First-principles data

Cu₃Si (tricopper silicide) (Pm3̄m) was studied in r²SCAN, where its volume-normalised absorption cross-section of a small spherical particle in water over 400–700 nm equals 27 μm²/μm³ and its volume-normalised absorption cross-section of a small spherical particle in water over 700–1350 nm equals 3.0 μm²/μm³. SrIrGa₄ (Pmma) was studied in r²SCAN, where its volume-normalised absorption cross-section of a small spherical particle in water over 400–700 nm equals 12 μm²/μm³ and its volume-normalised absorption cross-section of a small spherical particle in water over 700–1350 nm equals 4.5 μm²/μm³. YHf₂Pd₉ (P4/mmm) was studied in r²SCAN, where its volume-normalised absorption cross-section of a small spherical particle in water over 400–700 nm equals 6.6 μm²/μm³ and its volume-normalised absorption cross-section of a small spherical particle in water over 700–1350 nm equals 1.3 μm²/μm³. Within r²SCAN, La₅Mg (P4/mmm) is found to have a volume-normalised absorption cross-section of a small spherical particle in water over 400–700 nm of 16 μm²/μm³ and a volume-normalised absorption cross-section of a small spherical particle in water over 700–1350 nm of 4.2 μm²/μm³.